Computed values

HSE06 + spin-orbit coupling predicts that alpha-lanthanum sesquisulfide has an intrinsic carrier density at 900 K of 2.5e+15 cm^-3.
r2SCAN meta-GGA predicts that a random alloy of Y1.25Lu0.75O3 in Ia-3 has an average first-neighbour Y–O interatomic distance of 2.28 Å and an average first-neighbour Lu–O interatomic distance of 2.24 Å.